Simulation summary

According to PBEsol + spin-orbit coupling, Ti3TaAl2C2 (P3m1, no. 156) has an electron-phonon interaction constant λel-ph of 0.20, a relative contribution of the three lowest phonon branches to λ of 21 %, a superconducting transition temperature of 0.00 K, a superconducting critical temperature Tc (anisotropic calculation) of 0.00 K, a phonon-enhanced Sommerfeld coefficient of 8.5 mJ/(K² mol of formula units) and a spin-summed density of states at the Fermi energy of 0.37 per eV per atom. According to r²SCAN, LaFeCoC2 (I-4m2, no. 119) has an electron-phonon interaction constant λel-ph of 0.28, a relative contribution of the three lowest phonon branches to λ of 38 %, a superconducting transition temperature of 0.00 K, a superconducting critical temperature Tc (anisotropic calculation) of 0.00 K, a phonon-enhanced Sommerfeld coefficient of 5.8 mJ/(K² mol of formula units) and a spin-summed density of states at the Fermi energy of 0.38 per eV per atom. At the r²SCAN level, Sc6As5S (C2/m, no. 12) shows an electron-phonon interaction constant λel-ph of 0.14, a relative contribution of the three lowest phonon branches to λ of 5 %, a superconducting transition temperature of 0.00 K, a superconducting critical temperature Tc (anisotropic calculation) of 0.00 K, a phonon-enhanced Sommerfeld coefficient of 5.9 mJ/(K² mol of formula units) and a spin-summed density of states at the Fermi energy of 0.18 per eV per atom.